With r2SCAN+rVV10, we obtain for K3PmY2Se6 [C2/m, monoclinic] a density of states effective mass for electrons of 1.4 m_0, an effective density of states for electrons at T = 300 K of 4.1e+19 cm⁻³, a splitting between the lowest and second-lowest conduction bands of 0.36 eV, a hole effective mass mp* of 0.72 m_0, a m*_DOS,h of 1.4 m_0 and a Nv at 300 K of 4e+19 cm⁻³. With r2SCAN+rVV10, we obtain for Rb2KInBr4 [P2/m] a density of states effective mass for electrons of 0.69 m_0, an effective density of states for electrons at T = 300 K of 1.5e+19 cm⁻³, a splitting between the lowest and second-lowest conduction bands of 0.75 eV, a hole effective mass mp* of 4.2 m_0, a m*_DOS,h of 5.9 m_0 and a Nv at 300 K of 3.6e+20 cm⁻³. Calculations on AuF4 [Fdd2, orthorhombic] with r2SCAN yield a density of states effective mass for electrons of 9.9 m_0, an effective density of states for electrons at T = 300 K of 7.8e+20 cm⁻³, an energy separation to the next conduction band of the same spin of 0.12 eV, a hole effective mass mp* of 7.4 m_0, a m*_DOS,h of 7.6 m_0 and a Nv at 300 K of 5.3e+20 cm⁻³. With r2SCAN+U+rVV10, we obtain for CsTiI2Cl [Cmcm, orthorhombic] a density of states effective mass for electrons of 12 m_0, an effective density of states for electrons at T = 300 K of 9.9e+20 cm⁻³, an energy separation to the next conduction band of the same spin of 0.00 eV, a hole effective mass mp* of 4.2 m_0, a m*_DOS,h of 6.2 m_0 and a Nv at 300 K of 3.9e+20 cm⁻³. Calculations on PbTiO3 (lead(II) titanate) [P2_1/c, monoclinic] with r2SCAN yield a density of states effective mass for electrons of 0.90 m_0, an effective density of states for electrons at T = 300 K of 2.1e+19 cm⁻³, a splitting between the lowest and second-lowest conduction bands of 0.21 eV, a hole effective mass mp* of 1.3 m_0, a m*_DOS,h of 1.9 m_0 and a Nv at 300 K of 6.8e+19 cm⁻³. With r2SCAN, we obtain for Cs2ZrW3O12 [C2, monoclinic] a density of states effective mass for electrons of 5.1 m_0, an effective density of states for electrons at T = 300 K of 2.9e+20 cm⁻³, a splitting between the lowest and second-lowest conduction bands of 0.53 eV, a hole effective mass mp* of 3.5 m_0, a m*_DOS,h of 8.0 m_0 and a Nv at 300 K of 5.6e+20 cm⁻³. With r2SCAN, we obtain for CuV2O6 (copper(II) metavanadate) [P-1, triclinic] a density of states effective mass for electrons of 6.3 m_0, an effective density of states for electrons at T = 300 K of 4e+20 cm⁻³, an energy separation to the next conduction band of the same spin of 0.90 eV, an E_CBM(opposite spin) − E_CBM of 0.94 eV, a hole effective mass mp* of 5.1 m_0 and a m*_DOS,h of 6.2 m_0. Calculations on Ca2LaMoO6 [P-1] with r2SCAN+U yield a density of states effective mass for electrons of 5.2 m_0, an effective density of states for electrons at T = 300 K of 3e+20 cm⁻³, an energy separation to the next conduction band of the same spin of 0.04 eV, a hole effective mass mp* of 7.5 m_0, a m*_DOS,h of 9.9 m_0 and a Nv at 300 K of 7.9e+20 cm⁻³.